DFT results

[r2SCAN] Ca₄CoN₄ (121) [I4/m]: surface ionisation energy = 3.29 eV
[r2SCAN] ZnAl₁₀O₁₆ (112̄0) [R3m], terminated by half a layer of Al₄O₈ over ZnAl₆O₈, from the bulk band edges: surface ionisation energy = 7.38 eV
[r2SCAN] CaScCCl (101̄0) [P6₃mc]: surface ionisation energy = 3.07 eV
[r2SCAN] Li2SeO4·H2O [P21], (10-1) surface, ending in H over H, half a plane of O and LiO, from the bulk band edges: surface ionisation energy = 7.13 eV
[r2SCAN+rVV10] Sn₂Se₃S (101̄) [P1̄], terminated by 2 Se (out of Sn₂Se₃) over Sn₂Se (out of Sn₂Se₃) and S, from the bulk band edges: surface ionisation energy = 6.65 eV
[HSE06] CuCrZrS4 [Imma], (001) surface, ending in 2 S over 2 Zr, from the bulk band edges: surface ionisation energy = 5.84 eV
[r2SCAN] In₂WO₆ (010) [P2₁2₁2₁]: surface ionisation energy = 6.65 eV
[r2SCAN+rVV10] AgMgInSe₃ (010) [Cm]: surface ionisation energy = 5.75 eV
[r2SCAN+rVV10] tetragonal AgInS₂ (110): surface ionisation energy = 6.10 eV
[TM] RbBiF₆ (112̄0) [R3̄], 3.9 Å thick layer: surface ionisation energy = 9.59 eV
[HSE06] BaLaAgTe₃ (130) [Cmcm], terminated by Ag over BaTe, from the bulk band edges: surface ionisation energy = 4.57 eV
[HSE06] C₁₂H₆Li₂O₄ (001) [P2₁/c], terminated by H over O, from the bulk band edges: surface ionisation energy = 6.21 eV